DFT results

Ti7Ge [Cm] was studied in r2SCAN, where its unit cell volume (144 atoms) equals 2390 Å³.
PbS$_3$Sn [Pnma, No. 62] was studied in r2SCAN+rVV10, where its volume of the conventional unit cell (20 atoms) equals 470.6 Å³.
Within LDA, AlFe$_7$ [I4/mmm, No. 139] is found to have a cell volume V of 169.0 Å³ and a number of atoms in the cell of 16.
Within r2SCAN+rVV10, YGaTe2 [R-3m] is found to have a unit cell volume (hexagonal axes) of 367.9 Å³ and a number of atoms in the cell of 12.
GaLiN$_2$Sr [P$\bar{1}$, No. 2] was studied in r2SCAN, where its unit cell volume equals 260.8 Å³ and its number of formula units Z equals 4.
Mo$_3$SeTe$_7$W [P3m1, No. 156] was studied in rev-vdW-DF2, where its unit cell volume equals 296.8 Å³ and its number of atoms in the cell equals 12.
Ag$_2$SeSrTe [P3m1, No. 156] was studied in LDA, where its volume of the unit cell (Z = 1) equals 124.4 Å³.
Within PET-OMat-S (machine-learned potential), Cd$_2$MgTe$_6$Zn$_3$ [P3m1, No. 156] is found to have a unit cell volume of 391.1 Å³, a number of formula units Z of 1 and a volume per atom of 32.60 Å³.